Simulation summary

Calculations on dicobalt boride [I4/mcm] with r2SCAN meta-GGA yield a net magnetisation of 2.7 μB per formula unit.